{"compound": "tetragonal CsCo2Se2", "space_group": "I4/mmm, #139", "method": "r2SCAN", "remark": "doubtful", "cell volume V (10 atoms) [Å³]": 233.8}